crystal	symmetry	method	result
AuAg2	P-3m1, No. 164	PET-OMAD-S (machine-learned potential)	unit cell volume 50.08 Å³; number of formula units Z 1
TiIrCoCu	F-43m	r2SCAN	unit cell volume (Z = 4) 210.9 Å³; volume per atom 13.18 Å³
CsLi2P	R-3m	r2SCAN	volume of the unit cell (hexagonal axes, 12 atoms) 305.6 Å³
Ir3Si	I4/mcm, No. 140	r2SCAN	unit cell volume 219.4 Å³; number of formula units Z 4
CaLaAuCu	Amm2, No. 38	r2SCAN	volume of the conventional unit cell 203.9 Å³; number of formula units Z 2; volume per atom 25.48 Å³
CaMoO4	P2/c	HSE06	volume of the conventional unit cell 155.7 Å³; number of formula units Z 2
KBC	P63/mmc, No. 194	LDA	conventional cell volume (Z = 2) 65.75 Å³
Li2S (lithium sulfide)	P63/mmc, No. 194	HSE06	unit cell volume (Z = 2) 83.58 Å³